Computed values

r²SCAN with HSE06 band edges run on La2(SeO3)3 (lanthanum selenite) (space group No. 62), Cl(O) center, site 4c at 0.16 0.25 0.07, in the growth that favours it most finished: defect formation energy E^f for a mid-gap Fermi level = 0.82 eV
r²SCAN+rVV10 with HSE06 band edges run on KLaS2 (potassium lanthanum sulfide) (space group No. 166), Tb(La) center, in the growth that favours it most finished: defect formation energy E^f for a mid-gap Fermi level = 0.14 eV
r²SCAN+rVV10 with HSE06 band edges run on strontium phosphide (Sr5P8) (space group No. 12), Ge(P) center, site 4i at 0.45 0 0.34, in the growth that favours it most (remark: further charges may be stable) finished: defect formation energy E^f for a mid-gap Fermi level = 0.01 eV
r²SCAN with HSE06 band edges run on BeCdGe2P4 (space group No. 82), In(Cd) center, in the growth that favours it most (remark: further charges may be stable) finished: defect formation energy E^f for a mid-gap Fermi level = 0.04 eV
r²SCAN with HSE06 band edges run on chalcopyrite GaAlAs2 (space group I-42d), As on Ga's site, in the growth that favours it most (remark: further charges may be stable) finished: defect formation energy E^f for a mid-gap Fermi level = 1.45 eV
r²SCAN+rVV10 with HSE06 band edges run on mercury zinc telluride (Hg2ZnTe3) (space group No. 9), Te(Zn) center, in the growth that favours it most finished: defect formation energy E^f for a mid-gap Fermi level = 1.61 eV
r²SCAN+rVV10 with HSE06 band edges run on magnesium indium selenide (Mg2In2Se5) (space group No. 164), Sn(In) center, in the growth that favours it most (remark: further charges may be stable) finished: defect formation energy E^f for a mid-gap Fermi level = 0.40 eV
r²SCAN with HSE06 band edges run on Ca4AsPO (space group No. 107), C(P) center, in the growth that favours it most finished: defect formation energy E^f for a mid-gap Fermi level = 2.34 eV
r²SCAN with HSE06 band edges run on α-Ge3N4, Nd on Ge's site, site 6c at 0.08 0.51 0, in equilibrium with the phases into which the crystal would decompose finished: defect formation energy E^f for a mid-gap Fermi level = 3.78 eV
r²SCAN with HSE06 band edges run on BiInO3 (bismuth indate) (space group No. 33), O(i) center, in the growth that favours it most finished: defect formation energy E^f for a mid-gap Fermi level = 1.26 eV
r²SCAN with HSE06 band edges run on Cu2MgSiSeS3 (space group No. 8), V(S) center, site 2a at 0.89 0 0.73, in the growth that favours it most (remark: further charges may be stable) finished: defect formation energy E^f for a mid-gap Fermi level = 2.38 eV
r²SCAN with HSE06 band edges run on SrMgB2O5 (space group No. 14), V(B) center, site 4e at 0.18 0.09 0.43, in the growth that favours it most finished: defect formation energy E^f for a mid-gap Fermi level = 3.34 eV